DFT results

Crystal & Symmetry & System & Functional & Result \\
\hline
MgBeTe$_{2}$ & I$\bar{4}$2d, no. 122 & temperature: 300 K & r²SCAN+rVV10 & frequency below which heat is carried in 100 nm grains (50%) 71 cm-1; frequency below which heat is carried in 100 nm grains (90%) 109 cm-1 \\
Y$_{3}$RuRh$_{2}$ & Cmmm, no. 65 & - & r2SCAN & computed band gap 0.00 eV \\
ScInS3 & Cmc21 & holes & HSE06 with spin–orbit coupling & Seebeck coefficient at 300 K (doping 1e+18 per cm³) 473 μV/K; Seebeck coefficient at 300 K (doping 1e+19 per cm³) 278 μV/K; Seebeck coefficient at 300 K (doping 1e+20 per cm³) 107 μV/K; Seebeck coefficient at 300 K (doping 1e+21 per cm³) 32 μV/K \\
rhombohedral PtCoO$_{2}$(0001)/InSe(0001) [P$\bar{6}$m2], lattice match 2 & - & - & r²SCAN+rVV10 & shortest distance across 2.37 Å; interface dipole 0.498 eV \\